DFT results

tetragonal Au₂InGaSe₄ (gold indium gallium selenide) (space group I4̄2m)
functional: HSE06
calculated energy gap: 0.00 eV

monoclinic In₂AlGaAs₂PSb (space group Pm)
functional: LDA
formation energy per atom: -0.22 eV atom⁻¹

LaYIn2 (space group Fm-3m)
functional: r2SCAN
remark: metallic, and in good metals electrons carry most of the heat
B/G: 2.24
compressional wave velocity: 3.68 km/s
sound velocity vT (shear mode): 1.95 km/s
vm: 2.18 km/s
T_Debye: 212 K
minimum lattice thermal conductivity: 0.45 W/(m·K)

MoPt (space group Pmma)
functional: r2SCAN
average Bader charge of Mo: 0.84 e
average Bader charge of Pt: -0.84 e

F4̄3m ZnSe(100) covered by P4₂/nmc Zn₃P₂(001)
functional: r2SCAN+rVV10
W_sep: 1.55 J/m²
shortest nearest-neighbor distance across the interface: 2.33 Å
dipole potential step across the interface: -1.80 eV

monoclinic hafnium oxide (space group P2₁/c), Al–Mg defect pair (Al_Hf–Mg_Hf)
functional: HSE06
remark: the host may rearrange around Al_Hf–Mg_Hf(0)
pair binding energy for neutral defects (energy cost of separating the pair): 1.11 eV

La2Hf2O7 (space group C2/m)
functional: MACE-MPA-0 (machine-learned potential)
lowest optical phonon frequency at Γ (imaginary shown as negative): 72.30 cm⁻¹

Sr2Ca2MgCdP4 (space group Cm), +2% uniaxial strain along [100]
functional: r2SCAN
atomic volume: 25.2 Å3/atom

monoclinic Ca₃Si₈P₁₄ (space group P2₁/c), H interstitial defect
functional: DD-RSH-CAM
transition level (+/−) above Ev: 1.12 eV
transition level (+/−) below Ec: 0.43 eV

tetragonal Sc-Co-Al compound ScCo₃Al₂ (space group P4/mmm)
functional: SevenNet-0 (machine-learned potential)
K0: 181 GPa

CuZn3InS5 (space group P1)
functional: r2SCANh
formation energy per atom: -0.88 eV atom⁻¹

monoclinic C₁₂H₁₀N₂O₄SZn (space group C2/c)
functional: r2SCAN+rVV10
average Bader volume of N: 13.6 Å^3
average Bader volume of H: 5.9 Å^3
average Bader volume of Zn: 11.1 Å^3
average Bader volume of C: 10.5 Å^3
average Bader volume of O: 17.5 Å^3
average Bader volume of S: 3.6 Å^3

tetragonal Ni₄In₂N (nickel indium nitride) (space group I4/mmm)
functional: r2SCAN
spin polarization at the Fermi level: -3 %

stannite HgCu₂GeS₄, for T = 300 K
functional: r2SCAN
lattice thermal conductivity: 1.7 W/(m·K)
κL (isotopically pure): 1.7 W/(m·K)
lattice thermal conductivity at a grain size of 100 nm: 1.1 W/(m·K)
phonon thermal diffusivity: 0.88 mm²/s
CV per unit volume: 1.90 MJ/(m³ K)
anharmonic phonon line width in % of frequency (heat-capacity-weighted average): 3.6

cubic SrCu₃O₄ (strontium copper oxide) (space group Pm3̄n), neutral vacant Cu site, supercell size: 32 atoms
functional: r2SCAN
electronic DOS in a window of about ±0.4 eV centered on the Fermi energy: 0.367 states/eV per atom

ScNbIr2Sb2 (space group Pmn21)
functional: r2SCAN+SOC
remark: The undoped crystal's own electrons and holes change the coefficient by 10 μV/K or more up to 10¹⁸ per cm³ at 600 K and up to 10¹⁹ at 900 K, and the second set's often at heavier doping and lower temperature too. Those values, of which some even have their sign reversed, hang on the gap, and on giving electrons and holes the same relaxation time. HSE06 gives these bands a gap of 0.94 eV
undoped Seebeck coefficient at 300 K: -29 μV/K
undoped Seebeck coefficient at 600 K: -53 μV/K
undoped Seebeck coefficient at 900 K: -63 μV/K